Simulation summary

AgMnAs2O7 (C2); r2SCAN+U; d_NN(As–O): 1.65 Å; d_NN(Mn–O): 1.92 Å; d_NN(Ag–O): 2.28 Å